BiOS (I4/mmm) was studied in the Bethe-Salpeter equation for an X-ray absorption spectrum (on r²SCAN's bands), where its S K-edge XANES first-peak cross section (BSE) equals 0.31 Mb.